Computed values

crystal  symmetry  functional  result
ZrTiSi₄  F222  PBEsol  unit-cell volume 361.6 Å³; number of atoms in the cell 24
Ga2AsN  P-4m2  PET-MAD-S 1.6 (machine-learned potential)  unit cell volume 66.02 Å³; number of formula units Z 1
BaSnO₃ (barium stannate)  P2₁/m  r2SCAN  unit cell volume (10 atoms) 211.5 Å³
RbKOsCl₆  P312  r2SCAN+rVV10  conventional cell volume (9 atoms) 287.8 Å³
CoSiO₃ (cobalt metasilicate)  P2₁  r2SCAN+U  unit cell volume (20 atoms) 263.4 Å³
B1 tantalum carbide  -  LDA  unit-cell volume 86.64 Å³; number of formula units Z 4; volume per atom 10.83 Å³
Sc₄ZrZn₅  P4/mmm  PET-OMAD-S (machine-learned potential)  unit cell volume (10 atoms) 179.1 Å³
Ga₂AlTe₃  C2/m  r2SCAN+rVV10  volume of the conventional unit cell 743.3 Å³; number of formula units Z 4
Ba₂ZrTiO₆  P4mm  r2SCAN  unit cell volume 139.5 Å³; number of atoms in the cell 10; volume per atom 13.95 Å³
RaMg2S3  Immm  PET-MAD-S 1.6 (machine-learned potential)  cell volume 289.3 Å³; number of formula units Z 2
Ni₆AlTe₂  I4mm  r2SCAN  conventional cell volume (Z = 2) 257.9 Å³
Tl₂Mg₃Te₄  P4₂/nnm  r2SCAN+rVV10  unit cell volume 591.8 Å³; number of formula units Z 2